We ran r²SCAN on Ga$_{3}$AlO$_{6}$ in R$\bar{3}$ and found that its constant-volume heat capacity (Cv, 50 K) is 13 J/(mol K), its constant-volume heat capacity (Cv, 100 K) is 52 J/(mol K), its constant-volume heat capacity (Cv, 200 K) is 131 J/(mol K), its constant-volume heat capacity (Cv, 298 K) is 178 J/(mol K), its constant-volume heat capacity (Cv, 600 K) is 227 J/(mol K) and its constant-volume heat capacity (Cv, 1000 K) is 241 J/(mol K).
We ran r²SCAN on semi-Heusler MnCuSb and found that its constant-volume heat capacity (Cv, 50 K) is 26.7 J/(mol K), its constant-volume heat capacity (Cv, 100 K) is 53.7 J/(mol K), its constant-volume heat capacity (Cv, 200 K) is 68.4 J/(mol K), its constant-volume heat capacity (Cv, 298 K) is 71.7 J/(mol K), its constant-volume heat capacity (Cv, 600 K) is 74.1 J/(mol K) and its constant-volume heat capacity (Cv, 1000 K) is 74.7 J/(mol K).
When BaMg5Bi4 in P-3m1 is calculated with r²SCAN+rVV10, the constant-volume heat capacity (Cv, 50 K) is 112 J/(mol K), the constant-volume heat capacity (Cv, 100 K) is 183 J/(mol K), the constant-volume heat capacity (Cv, 200 K) is 228 J/(mol K), the constant-volume heat capacity (Cv, 298 K) is 239 J/(mol K), the constant-volume heat capacity (Cv, 600 K) is 247 J/(mol K) and the constant-volume heat capacity (Cv, 1000 K) is 248 J/(mol K).
We ran r²SCAN on α-SrCN$_{2}$ and found that its constant-volume heat capacity (Cv, 50 K) is 15.6 J/(mol K), its constant-volume heat capacity (Cv, 100 K) is 38.0 J/(mol K), its constant-volume heat capacity (Cv, 200 K) is 59.6 J/(mol K), its constant-volume heat capacity (Cv, 298 K) is 69.6 J/(mol K), its constant-volume heat capacity (Cv, 600 K) is 84.0 J/(mol K) and its constant-volume heat capacity (Cv, 1000 K) is 92.0 J/(mol K).
We ran r²SCAN on BiCuOTe in P4/nmm and found that its constant-volume heat capacity (Cv, 50 K) is 44.4 J/(mol K), its constant-volume heat capacity (Cv, 100 K) is 69.6 J/(mol K), its constant-volume heat capacity (Cv, 200 K) is 88.0 J/(mol K), its constant-volume heat capacity (Cv, 298 K) is 94.0 J/(mol K), its constant-volume heat capacity (Cv, 600 K) is 98.4 J/(mol K) and its constant-volume heat capacity (Cv, 1000 K) is 99.2 J/(mol K).
We ran r²SCAN on RhAsP in P2$_{1}$/c and found that its constant-volume heat capacity (Cv, 50 K) is 8.4 J/(mol K), its constant-volume heat capacity (Cv, 100 K) is 31.2 J/(mol K), its constant-volume heat capacity (Cv, 200 K) is 56.4 J/(mol K), its constant-volume heat capacity (Cv, 298 K) is 65.4 J/(mol K), its constant-volume heat capacity (Cv, 600 K) is 72.3 J/(mol K) and its constant-volume heat capacity (Cv, 1000 K) is 73.8 J/(mol K).
When Ta$_{4}$Co$_{2}$N in Fd$\bar{3}$m is calculated with r²SCAN, the constant-volume heat capacity (Cv, 50 K) is 40.6 J/(mol K), the constant-volume heat capacity (Cv, 100 K) is 98.7 J/(mol K), the constant-volume heat capacity (Cv, 200 K) is 140.7 J/(mol K), the constant-volume heat capacity (Cv, 298 K) is 156.1 J/(mol K), the constant-volume heat capacity (Cv, 600 K) is 169.4 J/(mol K) and the constant-volume heat capacity (Cv, 1000 K) is 172.9 J/(mol K).
When NbP$_{2}$S$_{8}$ in P$\bar{4}$n2 is calculated with r²SCAN, the constant-volume heat capacity (Cv, 50 K) is 50 J/(mol K), the constant-volume heat capacity (Cv, 100 K) is 117 J/(mol K), the constant-volume heat capacity (Cv, 200 K) is 195 J/(mol K), the constant-volume heat capacity (Cv, 298 K) is 229 J/(mol K), the constant-volume heat capacity (Cv, 600 K) is 261 J/(mol K) and the constant-volume heat capacity (Cv, 1000 K) is 270 J/(mol K).